First-principles data

At the r2SCAN meta-GGA level, the Ta-Co-Ir-Al compound TaCoIrAl (space group #216) shows a mean spins with what they induce (Co) of 2 μB.
According to r2SCAN meta-GGA, La2FeCoSi2 (space group P-4m2) has a mean spins with what they induce (Fe) of 0.90 μB and a mean spins with what they induce (Co) of 0.61 μB.
At the r2SCAN meta-GGA level, Ca2AgOsO6 (space group R3) shows a mean spins with what they induce (Os) of 0.99 μB.
According to r2SCAN meta-GGA, AgZr2TeO8 (space group #12) has a mean spins with what they induce (Ag) of 0.82 μB.
At the r2SCAN meta-GGA level, FeInIrO6 (space group P-31c) shows a mean spins with what they induce (Fe) of 4.69 μB and a mean spins with what they induce (Ir) of 2.42 μB.
According to r2SCAN+U, Mn7CrO16 (space group P2/m) has a mean spins with what they induce (Cr) of 2 μB.
At the r2SCAN meta-GGA level, hafnium zirconium antimonide (Hf2Zr3Sb3) (space group #193) shows a mean spins with what they induce (Zr) of 0.43 μB.
At the r2SCAN+U level, calcium chromium fluoride (CaCrF5) (space group #14) shows a mean spins with what they induce (Cr) of 3 μB.